With r2SCAN+rVV10, we obtain for triclinic C8H20N6O4S2 (space group P-1) a mean Bader charge (C) of 0.70 e, a mean Bader charge (H) of 0.34 e, a mean Bader charge (O) of -1.27 e, a mean Bader charge (N) of -1.26 e and a mean Bader charge (S) of 0.13 e.